| compound | space group | theory | result |
|---|---|---|---|
| YLuBi2O8 | C2 | DFT (r2SCAN) | unit cell volume 310.8 Å³; number of formula units Z 2 |
| TcRu3 | P63/mmc | DFT (r2SCAN) | volume of the unit cell (Z = 2) 109.1 Å³ |
| YBiV2O8 | I-4m2 | DFT (PBEsol) | volume of the unit cell (Z = 2) 328.9 Å³ |
| B2 NbRu | Pm-3m | rev-vdW-DF2 | volume of the conventional unit cell (2 atoms) 31.42 Å³ |
| Pm2Si2O7 | P21/c | DFT (r2SCAN) | cell volume (44 atoms) 600.6 Å³ |
| SnPbSTe | R3m | DFT-LDA | conventional cell volume (hexagonal axes) 427.2 Å³; number of formula units Z 3 |
| Cd6S5Se | P31m | DFT (PBEsol) | cell volume (12 atoms) 301.7 Å³ |
| Sc2SiSe | Cmcm | PET-OMAD-S (machine-learned potential) | volume of the conventional unit cell 296.1 Å³; number of atoms in the cell 16 |